Computed values

Calculations on a vertical SnSe2/SnS2 heterostructure of monolayers with r2SCAN+rVV10 with HSE06 band edges (remark: this method failed a lab check: barrier for holes) yield a valence band lineup (SnS2 measured from SnSe2) of -0.870 eV.

Calculations on monoclinic Ba2CN2Br2 in C2/m with r2SCAN+D4 yield a lowest Γ-point phonon frequency excluding acoustic modes (imaginary reported as negative) of 62.43 cm^-1, an average high-frequency dielectric constant of 3.209 and a direction-averaged n(0) of 1.791.

With r2SCAN+rVV10, we obtain for Im-3m Fe(110) on F-43m AlP(110) a shortest distance across the interface of 2.31 Å and an interface dipole of 0.60 eV.

Calculations on electron transport in rhombohedral LaY3(BO3)4 in R32 with r2SCAN + SOC (remark: The electrons are so heavy that they may hop rather than move in bands, which the calculation assumes) yield a Seebeck coefficient α for a doping density of 1e+18/cm³ at 900 K of -844 μV K⁻¹, a Seebeck coefficient α for a doping density of 1e+19/cm³ at 900 K of -646 μV K⁻¹, a Seebeck coefficient α for a doping density of 1e+20/cm³ at 900 K of -447 μV K⁻¹ and a Seebeck coefficient α for a doping density of 1e+21/cm³ at 900 K of -248 μV K⁻¹.